An atomically thin sheet of Pt₄O₄SeS₃ (space group P3m1) (N = 2 layers) was studied in rVV10, where its cleavage energy equals 1.07 J/m2.
An atomically thin sheet of ordered Sb₂Se₁.₅Te₁.₅ (space group Cm) (thickness 1 layer) was studied in CHGNet 0.3.0+D3(BJ) (machine-learned potential), where its cleavage energy equals 0.38 J/m2.